{"compound": "La3OsO8", "space_group": "P-1", "method": "hybrid DFT (HSE06)", "theoretical electronic band gap [eV]": 1.43}